Computed values

crystal & symmetry & theory & result \\
\hline
monoclinic Ca2Co2Ge2N & #12 & r2SCAN & nearest neighbours (Co–N) 1.77 Å; nearest neighbours (Co–Ge) 2.37 Å; nearest neighbours (Ca–N) 2.56 Å \\
Ca3Ir2Si3 & Pnma & r2SCAN & nearest neighbours (Ir–Si) 2.33 Å; nearest neighbours (Ca–Si) 2.92 Å \\